- Sr2TaMoO6 (space group I4/m, no. 87): r2SCAN+rVV10 total magnetic moment 0.00 μB/formula unit
- ScSn2 (space group I41/amd): r2SCAN meta-GGA total magnetic moment 0.00 μB/formula unit